Task: estimate the PBE+D3(BJ) result for ordered InP0.5As0.5 in No. 8.
Answer: volume of the unit cell (16 atoms) 435.6 Å³

Task: estimate the r2SCAN meta-GGA result for the potassium palladium arsenide K2PdAs2 in No. 63.
Answer: volume of the unit cell (20 atoms) 563.8 Å³